1. DyZnSn (P63/mmc): PBEsol, quasi-harmonic to first order, at constant pressure, with the electrons' part, if any heat capacity at constant pressure at 300 K by PBEsol 73.8 J/(mol K)